DFT results

We ran r2SCAN on Ca4Cd3H in I-4m2 and found that its volume of the unit cell is 413.4 Å³ and its number of formula units Z is 2.

When Sc4CoRh3 in P4/mmm is calculated with r2SCAN, the volume of the unit cell is 130.3 Å³ and the number of atoms in the cell is 8.